Computed values

Calculations on Y2Se2S [#63] with HSE06 + spin-orbit coupling yield a undoped carriers of each sign (600 K) of 1.5e+14 per cm³ and a undoped carriers of each sign (900 K) of 1.8e+16 per cm³.